First-principles data

With r²SCAN, we obtain for AlZn4Ti5 [#123] a cell volume V of 155.2 Å³ and a number of atoms in the cell of 10. With r²SCAN, we obtain for SnCaCl6 [#149] a volume of the unit cell of 211.1 Å³ and a number of atoms in the cell of 8. Calculations on Na2KBP2 [#58] with r2SCAN+rVV10 yield a cell volume (Z = 2) of 301.8 Å³ and a volume per atom of 25.15 Å³. Calculations on RhCu2K3F9 [#12] with r2SCAN+U yield a cell volume (30 atoms) of 410.1 Å³. Calculations on TlPtFrSb2 [#63] with r²SCAN yield a cell volume of 752.6 Å³ and a number of atoms in the cell of 20. With HSE, we obtain for CaYCo2Ge2 [C2/m] a unit-cell volume (Z = 2) of 223.1 Å³. With r²SCAN, we obtain for CuNiSb2 [#51] a volume of the conventional unit cell of 146.0 Å³ and a number of atoms in the cell of 8. With r2SCAN+rVV10, we obtain for W2Co4SiGe3 [#38] a unit cell volume of 258.0 Å³ and a number of formula units Z of 2. Calculations on KS3Br [R3m] with GGA-PBEsol yield a volume of the unit cell (hexagonal axes, Z = 3) of 452.0 Å³. Calculations on AlAgCo [#156] with GGA-PBEsol yield a cell volume (Z = 2) of 85.05 Å³ and a volume per atom of 14.17 Å³. Calculations on AuMgB4 [#191] with MS2 yield a volume of the unit cell of 58.95 Å³ and a number of formula units Z of 1. Calculations on Co14La2B [#136] with r²SCAN yield a conventional cell volume of 888.1 Å³, a number of formula units Z of 4 and a volume per atom of 13.06 Å³. Calculations on ordered Hf0.5Zr0.5N [#123] with optB88-vdW yield a volume of the conventional unit cell (4 atoms) of 48.04 Å³. With LDA, we obtain for KLiS [P4/nmm] a unit cell volume of 119.9 Å³, a number of atoms in the cell of 6 and a volume per atom of 19.98 Å³. Calculations on Co47FeSi23B [#1] with r²SCAN yield a cell volume (Z = 1) of 749.5 Å³ and a volume per atom of 10.41 Å³. With PET-OMAD-S (machine-learned potential), we obtain for sinoite (disilicon dinitride oxide) a unit-cell volume (20 atoms) of 240.0 Å³. With r²SCAN, we obtain for GaMgCa2N [#123] a volume of the unit cell (Z = 1) of 101.4 Å³ and a volume per atom of 20.28 Å³. With GGA-PBEsol, we obtain for Cr3Si-type RhNb3 a volume of the unit cell of 133.1 Å³, a number of atoms in the cell of 8 and a volume per atom of 16.63 Å³. With PET-MAD-S 1.6+D3(BJ) (machine-learned potential), we obtain for In3GaPSb3 [Amm2] a unit-cell volume of 487.3 Å³, a number of formula units Z of 2 and a volume per atom of 30.46 Å³. With GGA-PBE, we obtain for TaN [P63/mmc] a conventional cell volume of 42.36 Å³ and a number of atoms in the cell of 4. Calculations on GaFeCo2 [#123] with GGA-PBEsol yield a cell volume of 44.91 Å³, a number of atoms in the cell of 4 and a volume per atom of 11.23 Å³. With PET-OMat-S (machine-learned potential), we obtain for Li8TeS3 [#221] a volume of the unit cell of 207.0 Å³ and a number of formula units Z of 1. Calculations on VCuCs2Te4 [#29] with r²SCAN yield a unit-cell volume (Z = 4) of 1274 Å³ and a volume per atom of 39.82 Å³. Calculations on Zr2LaNaO6 [#38] with MACE-MPA-0+D3(BJ) (machine-learned potential) yield a unit cell volume of 286.3 Å³ and a number of formula units Z of 2. With PBE0, we obtain for CuMn2Ge2O10H4 [#14] a conventional cell volume (38 atoms) of 339.7 Å³ and a volume per atom of 8.940 Å³. With r²SCAN, we obtain for FeAl5 [I4/mcm] a cell volume V (Z = 4) of 376.1 Å³. With PET-OMat-S (machine-learned potential), we obtain for Zn6CuRuCa2 [#12] a unit-cell volume of 410.7 Å³, a number of atoms in the cell of 20 and a volume per atom of 20.53 Å³. With r2SCAN+U+rVV10, we obtain for ordered CuBr1.5Cl0.5 [#12] a volume of the unit cell (24 atoms) of 573.8 Å³ and a volume per atom of 23.91 Å³. Calculations on IrRuBaO6 [#149] with r²SCAN yield a unit cell volume (9 atoms) of 135.2 Å³. Calculations on SnSi2 [#8] with GFN1-xTB (tight binding) yield a volume of the unit cell (24 atoms) of 595.7 Å³. With rev-vdW-DF2, we obtain for orthorhombic palladium disulfide a cell volume V (12 atoms) of 229.1 Å³. With r2SCAN+rVV10, we obtain for AlReTh [#44] a unit cell volume of 237.5 Å³ and a number of atoms in the cell of 12.